Simulation summary

MoTeSe/molybdenum ditelluride van der Waals heterostructure / r²SCAN+rVV10 with HSE06 band edges / conduction-band edge of MoTeSe above that of MoTe$_{2}$: -0.392 eV
Sr4Fe4O11 (space group Cmmm) / r²SCAN+U / Sr phonon band center: 135 1/cm / Fe phonon band center: 282 1/cm / O phonon band center: 375 1/cm
TiPd$_{9}$Te$_{2}$ (space group P4/mmm, no. 123) / r2SCAN / unscreened Drude plasma energy: 3.14 eV / lowest bare plasma energy over all polarisations: 2.44 eV / −Re(ε)/Im(ε) at a wavelength of 633 nm: 0.10 / α$_{s}$ (opaque sample): 40 % / T$_{lum}$ (film thickness 10 nm): 19 % / spectral width of the hyperbolic regime: 0.00 eV
NbCuZn$_{11}$ (space group C2/m, no. 12) / r2SCAN / CIE L*: 79 / CIE a*: -3 / b*: -3 / chroma C*: 4